Compound & Symmetry & Functional & Result \\
\hline
Hf4GaN2 & Cmcm & DFT-PBEsol & volume of the conventional unit cell 411.0 Å³; number of formula units Z 4; volume per atom 14.68 Å³ \\
CoGaF6 & R-3 & MACE-MPA-0 (machine-learned potential) & volume of the conventional unit cell (hexagonal axes, Z = 3) 320.4 Å³ \\
SnPd7 & Fm-3m & GFN1-xTB (tight binding) & volume of the conventional unit cell 489.7 Å³; number of atoms in the cell 32 \\
cadmium sulphide (CdS) & P6_3mc & DFT-r2SCAN & volume of the conventional unit cell (Z = 16) 812.4 Å³ \\
Ca4BaO5 & C2/m & vdW-DF-cx & volume of the conventional unit cell 304.5 Å³; number of formula units Z 2 \\
Co3Fe2Hf & P-3m1 & DFT-r2SCAN & volume of the conventional unit cell (Z = 1) 77.64 Å³; volume per atom 12.94 Å³ \\
Ag3Pt4Pd & Amm2 & PET-OMAD-S (machine-learned potential) & volume of the conventional unit cell 247.0 Å³; number of atoms in the cell 16 \\
AlGaAs2 & P3m1 & PET-OMAD-S (machine-learned potential) & volume of the conventional unit cell 91.32 Å³; number of atoms in the cell 4 \\
SbO(AsO4) & P212121 & DFT-HSE06 & volume of the conventional unit cell 402.1 Å³; number of formula units Z 4 \\
AlNbO3 & P2/c & DFT-r2SCAN & volume of the conventional unit cell (Z = 4) 200.2 Å³ \\
PtLaGe3 & I4mm & DFT-HSE06 & volume of the conventional unit cell 201.7 Å³; number of formula units Z 2 \\
half-Heusler IrHfSb & F-43m & rev-vdW-DF2 & volume of the conventional unit cell 250.6 Å³; number of formula units Z 4; volume per atom 20.88 Å³ \\